DFT results

formula & symmetry & method & result \\
\hline
orthorhombic Pd$_{3}$Sn intermetallic & Pmmn, orthorhombic & r2SCAN & imaginary part of the interband dielectric function at 0.5 eV 42; imaginary part of the interband dielectric function at 0.75 eV 23; imaginary part of the interband dielectric function at 1 eV 25; imaginary part of the interband dielectric function at 1.25 eV 20; imaginary part of the interband dielectric function at 1.5 eV 16; imaginary part of the interband dielectric function at 2 eV 14 \\
MoPt2-type WPt$_{2}$ & - & r2SCAN & imaginary part of the interband dielectric function at 3 eV 31; imaginary part of the interband dielectric function at 5 eV 11 \\
Ta5WMo4 & P4/mmm & r2SCAN & imaginary part of the interband dielectric function at 0.5 eV 43; imaginary part of the interband dielectric function at 0.75 eV 31; imaginary part of the interband dielectric function at 1 eV 26; imaginary part of the interband dielectric function at 1.25 eV 27; imaginary part of the interband dielectric function at 1.5 eV 22; imaginary part of the interband dielectric function at 2 eV 15 \\
hexagonal LaPtTl intermetallic & P$\bar{6}$2m, hexagonal & r2SCAN & imaginary part of the interband dielectric function at 0.5 eV 64; imaginary part of the interband dielectric function at 0.75 eV 32; imaginary part of the interband dielectric function at 1 eV 25; imaginary part of the interband dielectric function at 1.25 eV 27; imaginary part of the interband dielectric function at 1.5 eV 26; imaginary part of the interband dielectric function at 2 eV 17 \\
tetragonal LaRhCuSn$_{2}$ intermetallic & P4/nmm, tetragonal & r2SCAN & imaginary part of the interband dielectric function at 3 eV 9.4; imaginary part of the interband dielectric function at 5 eV 8.0 \\
tetragonal Ca$_{2}$Pd$_{3}$Ga$_{4}$Al intermetallic & P$\bar{4}$m2, tetragonal & r2SCAN & imaginary part of the interband dielectric function at 3 eV 5.1; imaginary part of the interband dielectric function at 5 eV 6.3 \\
tetragonal TiRh$_{6}$Ge (titanium rhodium germanide) & P4/mmm, tetragonal & r2SCAN & imaginary part of the interband dielectric function at 0.5 eV 59; imaginary part of the interband dielectric function at 0.75 eV 53; imaginary part of the interband dielectric function at 1 eV 59; imaginary part of the interband dielectric function at 1.25 eV 51; imaginary part of the interband dielectric function at 1.5 eV 48; imaginary part of the interband dielectric function at 2 eV 47 \\
orthorhombic CaCu$_{2}$In intermetallic & Pmma, orthorhombic & r2SCAN & imaginary part of the interband dielectric function at 0.5 eV 66; imaginary part of the interband dielectric function at 0.75 eV 53; imaginary part of the interband dielectric function at 1 eV 41; imaginary part of the interband dielectric function at 1.25 eV 21; imaginary part of the interband dielectric function at 1.5 eV 14; imaginary part of the interband dielectric function at 2 eV 13 \\
tetragonal LaZn$_{2}$Ga$_{2}$ intermetallic & P4/nmm, tetragonal & r2SCAN & imaginary part of the interband dielectric function at 3 eV 18; imaginary part of the interband dielectric function at 5 eV 7.8 \\
BaMgPdGa2 & Imm2 & r2SCAN & imaginary part of the interband dielectric function at 0.5 eV 39; imaginary part of the interband dielectric function at 0.75 eV 39; imaginary part of the interband dielectric function at 1 eV 38; imaginary part of the interband dielectric function at 1.25 eV 30; imaginary part of the interband dielectric function at 1.5 eV 24; imaginary part of the interband dielectric function at 2 eV 25 \\
monoclinic ZnAs$_{4}$ (zinc arsenide) & P2$_{1}$/c, monoclinic & r2SCAN & imaginary part of the interband dielectric function at 3 eV 18; imaginary part of the interband dielectric function at 5 eV 14 \\
Ca3AuGa3Sn2 & P-62m & r2SCAN & imaginary part of the interband dielectric function at 3 eV 12; imaginary part of the interband dielectric function at 5 eV 4.6 \\